Formula	Symmetry	Method	Result
PdZnO3	R-3	r²SCAN shifted to the HSE06 gap	refractive index extrapolated to infinite wavelength 2.76; high-frequency relative permittivity 7.60; refractive index at 589 nm 3.02; optical birefringence (λ → ∞) 0.073; Δn(589 nm) 0.070; Abbe value 7.4
ZnSc2Sb	Amm2	DFT-r2SCAN	bare conduction-electron plasma energy Ep 3.25 eV; smallest principal Drude plasma energy ħω_p 2.50 eV; lowest plasmon excitation energy 14.76 eV; solar absorptivity of the opaque material 54 %; light transmittance τv of a 10 nm layer 34 %; spectral extent of optical hyperbolicity 0.00 eV